Computed values

wurtzite aluminum nitride, chlorine in an interstitial position, in the growth that favours it most
functional: r2SCAN with HSE06 band edges
ΔE_f(q = 0) with the Fermi energy at the VBM: 9.05 eV

GeSiS4 (I-4), Ge on Si's site, in the growth that favours it most
functional: r2SCAN with HSE06 band edges
remark: further charges may be stable
ΔE_f(q = +2) with the Fermi energy at the VBM: 0.14 eV
ΔE_f(q = +1) with the Fermi energy at the VBM: -0.06 eV
ΔE_f(q = 0) with the Fermi energy at the VBM: 0.02 eV

ordered Ba0.5Ca0.5Ga2O4 (Imm2), vacancy on the gallium sublattice, in the growth that favours it most
functional: r2SCAN with HSE06 band edges
ΔE_f(q = +3) with the Fermi energy at the VBM: 1.27 eV
ΔE_f(q = +2) with the Fermi energy at the VBM: 1.82 eV
ΔE_f(q = +1) with the Fermi energy at the VBM: 3.02 eV
ΔE_f(q = 0) with the Fermi energy at the VBM: 5.39 eV
ΔE_f(q = -1) with the Fermi energy at the VBM: 7.48 eV
ΔE_f(q = -2) with the Fermi energy at the VBM: 10.32 eV

CaAgScS3 (P21/m), Fe on Sc's site, in the growth that favours it most
functional: r2SCAN with HSE06 band edges
ΔE_f(q = +1) with the Fermi energy at the VBM: 1.01 eV
ΔE_f(q = 0) with the Fermi energy at the VBM: 0.59 eV
ΔE_f(q = -1) with the Fermi energy at the VBM: 1.14 eV
ΔE_f(q = -2) with the Fermi energy at the VBM: 2.64 eV
ΔE_f(q = -3) with the Fermi energy at the VBM: 4.69 eV

CuAu-ordered Ga0.5Al0.5As (P-4m2), aluminum self-interstitial, in the growth that favours it most
functional: r2SCAN with HSE06 band edges
remark: further charges may be stable
ΔE_f(q = +3) with the Fermi energy at the VBM: 1.01 eV
ΔE_f(q = +2) with the Fermi energy at the VBM: 1.56 eV

ordered Mg0.8Cd0.2Se (P3m1), vacancy on the selenium sublattice, site 1a at 0 0 0.72, in the growth that favours it most
functional: r2SCAN+rVV10 with HSE06 band edges
ΔE_f(q = +2) with the Fermi energy at the VBM: -0.70 eV
ΔE_f(q = +1) with the Fermi energy at the VBM: 0.65 eV
ΔE_f(q = 0) with the Fermi energy at the VBM: 1.51 eV
ΔE_f(q = -1) with the Fermi energy at the VBM: 3.93 eV
ΔE_f(q = -2) with the Fermi energy at the VBM: 6.54 eV

Ga1 P1 Si1 Sr2 (P2_1/m), boron replacing silicon, in the growth that favours it most
functional: r2SCAN+rVV10 with HSE06 band edges
ΔE_f(q = +1) with the Fermi energy at the VBM: 2.65 eV
ΔE_f(q = 0) with the Fermi energy at the VBM: 2.49 eV
ΔE_f(q = -1) with the Fermi energy at the VBM: 2.82 eV

M'-lutetium tantalate (P2/c), tantalum-on-lutetium antisite defect, in the growth that favours it most
functional: r2SCAN with HSE06 band edges
ΔE_f(q = -4) with the Fermi energy at the VBM: 23.67 eV

PtO2N2 (R-3m), O vacancy, in equilibrium with the phases into which the crystal would decompose
functional: r2SCAN+rVV10 with HSE06 band edges
ΔE_f(q = 0) with the Fermi energy at the VBM: 1.46 eV
ΔE_f(q = -1) with the Fermi energy at the VBM: 3.78 eV
ΔE_f(q = -2) with the Fermi energy at the VBM: 7.09 eV

BaAlF5 (barium pentafluoroaluminate) (P2_1/c), fluorine self-interstitial, in the growth that favours it most
functional: r2SCAN with HSE06 band edges
ΔE_f(q = +1) with the Fermi energy at the VBM: 0.82 eV
ΔE_f(q = 0) with the Fermi energy at the VBM: 1.90 eV
ΔE_f(q = -1) with the Fermi energy at the VBM: 4.70 eV

cubic spinel germanium nitride, nitrogen-on-germanium antisite defect, site 8a at 0.12 0.12 0.12, in equilibrium with the phases into which the crystal would decompose
functional: r2SCAN with HSE06 band edges
remark: further charges may be stable
ΔE_f(q = +1) with the Fermi energy at the VBM: 5.39 eV
ΔE_f(q = 0) with the Fermi energy at the VBM: 7.55 eV
ΔE_f(q = -1) with the Fermi energy at the VBM: 9.33 eV
ΔE_f(q = -2) with the Fermi energy at the VBM: 12.79 eV
ΔE_f(q = -3) with the Fermi energy at the VBM: 16.57 eV

Ag1 As1 Ba1 (P6_3/mmc), arsenic self-interstitial, in the growth that favours it most
functional: r2SCAN+rVV10 with HSE06 band edges
remark: further charges may be stable
ΔE_f(q = 0) with the Fermi energy at the VBM: 1.63 eV
ΔE_f(q = -1) with the Fermi energy at the VBM: 1.63 eV
ΔE_f(q = -2) with the Fermi energy at the VBM: 2.61 eV
ΔE_f(q = -3) with the Fermi energy at the VBM: 3.68 eV

Rb2Te3 (Pnma), Se on Te's site, site 4c at 0.01 0.25 0.7, in the growth that favours it most
functional: r2SCAN+rVV10 with HSE06 band edges
ΔE_f(q = 0) with the Fermi energy at the VBM: 0.10 eV
ΔE_f(q = -1) with the Fermi energy at the VBM: 1.66 eV
ΔE_f(q = -2) with the Fermi energy at the VBM: 2.65 eV

Ag1 Cd1 Cu1 S4 Si1 (I-4), vacancy on the sulfur sublattice, in the growth that favours it most
functional: r2SCAN with HSE06 band edges
ΔE_f(q = +2) with the Fermi energy at the VBM: 1.02 eV
ΔE_f(q = +1) with the Fermi energy at the VBM: 1.76 eV
ΔE_f(q = 0) with the Fermi energy at the VBM: 1.81 eV
ΔE_f(q = -1) with the Fermi energy at the VBM: 3.74 eV
ΔE_f(q = -2) with the Fermi energy at the VBM: 5.97 eV

Zr2SeS3 (C2/m), F on S's site, site 4i at 0.37 0 0.05, in the growth that favours it most
functional: r2SCAN+rVV10 with HSE06 band edges
ΔE_f(q = +1) with the Fermi energy at the VBM: -0.44 eV
ΔE_f(q = 0) with the Fermi energy at the VBM: 0.89 eV

Mg2 N3 P1 (Cmc2_1), nitrogen self-interstitial, in the growth that favours it most
functional: r2SCAN with HSE06 band edges
ΔE_f(q = +3) with the Fermi energy at the VBM: 4.97 eV
ΔE_f(q = +2) with the Fermi energy at the VBM: 4.44 eV
ΔE_f(q = 0) with the Fermi energy at the VBM: 4.94 eV
ΔE_f(q = -1) with the Fermi energy at the VBM: 7.06 eV
ΔE_f(q = -2) with the Fermi energy at the VBM: 12.11 eV
ΔE_f(q = -3) with the Fermi energy at the VBM: 15.91 eV

ordered InAs0.875P0.125 (F-43m), phosphorus-on-arsenic antisite defect, site 4a at 0 0 0, in the growth that favours it most
functional: r2SCAN+rVV10 with HSE06 band edges
ΔE_f(q = 0) with the Fermi energy at the VBM: 0.01 eV

Ag1 In1 S1 Te1 (Cc), hydrogen in an interstitial position, in the growth that favours it most
functional: r2SCAN+rVV10 with HSE06 band edges
remark: further charges may be stable
ΔE_f(q = +1) with the Fermi energy at the VBM: 0.66 eV
ΔE_f(q = -1) with the Fermi energy at the VBM: 2.84 eV

S3 Ta1 Tl1 (Pnma), sulfur self-interstitial, in the growth that favours it most
functional: r2SCAN with HSE06 band edges
remark: further charges may be stable
ΔE_f(q = +4) with the Fermi energy at the VBM: -1.15 eV
ΔE_f(q = +3) with the Fermi energy at the VBM: -0.77 eV
ΔE_f(q = +2) with the Fermi energy at the VBM: -0.35 eV
ΔE_f(q = +1) with the Fermi energy at the VBM: 0.66 eV
ΔE_f(q = 0) with the Fermi energy at the VBM: 1.16 eV

AgCd2InS4 (I-42m), In on Cd's site, in the growth that favours it most
functional: r2SCAN+rVV10 with HSE06 band edges
ΔE_f(q = +1) with the Fermi energy at the VBM: -0.78 eV
ΔE_f(q = 0) with the Fermi energy at the VBM: 0.96 eV

CuAlCl4 (cuprous aluminum tetrachloride) (P-42c), vacancy on the copper sublattice, in the growth that favours it most
functional: r2SCAN with HSE06 band edges
remark: further charges may be stable
ΔE_f(q = 0) with the Fermi energy at the VBM: 0.29 eV
ΔE_f(q = -1) with the Fermi energy at the VBM: 1.56 eV

Bi4(P2Se6)3 (P-1), Br on Se's site, site 2i at 0.17 0.78 0.3, in the growth that favours it most
functional: r2SCAN+rVV10 with HSE06 band edges
ΔE_f(q = +1) with the Fermi energy at the VBM: -0.22 eV
ΔE_f(q = -1) with the Fermi energy at the VBM: 2.66 eV

Na2SiO2(OH)2·4H2O (P-1), Al on Si's site, in the growth that favours it most
functional: r2SCAN+rVV10 with HSE06 band edges
ΔE_f(q = +1) with the Fermi energy at the VBM: 1.80 eV
ΔE_f(q = 0) with the Fermi energy at the VBM: 1.78 eV
ΔE_f(q = -1) with the Fermi energy at the VBM: 4.19 eV

Sb1 Sc1 Se3 (P2_1/m), vacancy on the scandium sublattice, in the growth that favours it most
functional: r2SCAN+rVV10 with HSE06 band edges
remark: further charges may be stable
ΔE_f(q = -3) with the Fermi energy at the VBM: 0.94 eV

La2 O5 Pd2 (P4_2/m), vacancy on the palladium sublattice, in the growth that favours it most
functional: r2SCAN with HSE06 band edges
remark: further charges may be stable
ΔE_f(q = -1) with the Fermi energy at the VBM: 3.36 eV
ΔE_f(q = -2) with the Fermi energy at the VBM: 4.13 eV

α-Si3N4 (P31c), Sc on Si's site, site 6c at 0.08 0.51 0, in the growth that favours it most
functional: r2SCAN with HSE06 band edges
remark: further charges may be stable
ΔE_f(q = +1) with the Fermi energy at the VBM: 2.99 eV
ΔE_f(q = -1) with the Fermi energy at the VBM: 4.78 eV
ΔE_f(q = -2) with the Fermi energy at the VBM: 11.01 eV

Be1 P2 Si1 (I-42d), beryllium self-interstitial, in the growth that favours it most
functional: r2SCAN with HSE06 band edges
ΔE_f(q = +2) with the Fermi energy at the VBM: 0.37 eV
ΔE_f(q = +1) with the Fermi energy at the VBM: 1.56 eV
ΔE_f(q = 0) with the Fermi energy at the VBM: 3.12 eV
ΔE_f(q = -1) with the Fermi energy at the VBM: 5.49 eV

MgCd3Te4 (P-43m), Cd on Mg's site, in the growth that favours it most
functional: r2SCAN+rVV10 with HSE06 band edges
ΔE_f(q = 0) with the Fermi energy at the VBM: -0.02 eV

orthorhombic perovskite bismuth indate (Pna2_1), fluorine replacing oxygen, site 4a at 0.17 0.16 0.23, in the growth that favours it most
functional: r2SCAN with HSE06 band edges
ΔE_f(q = +1) with the Fermi energy at the VBM: -1.76 eV
ΔE_f(q = 0) with the Fermi energy at the VBM: 1.51 eV
ΔE_f(q = -1) with the Fermi energy at the VBM: 4.84 eV

ordered CuInSe0.5S1.5 (C2), magnesium replacing copper, in the growth that favours it most
functional: r2SCAN with HSE06 band edges
ΔE_f(q = +1) with the Fermi energy at the VBM: -0.35 eV
ΔE_f(q = 0) with the Fermi energy at the VBM: 0.73 eV

ordered CuIn0.5Al0.5Te2 (I-4), magnesium replacing aluminum, in the growth that favours it most
functional: r2SCAN+rVV10 with HSE06 band edges
ΔE_f(q = 0) with the Fermi energy at the VBM: 0.69 eV
ΔE_f(q = -1) with the Fermi energy at the VBM: 0.74 eV

As2 Ba2 Mg1 (Cmc2_1), magnesium-on-barium antisite defect, site 4a at 0 0.04 0, in the growth that favours it most
functional: r2SCAN+rVV10 with HSE06 band edges
ΔE_f(q = +2) with the Fermi energy at the VBM: 1.78 eV
ΔE_f(q = 0) with the Fermi energy at the VBM: 0.93 eV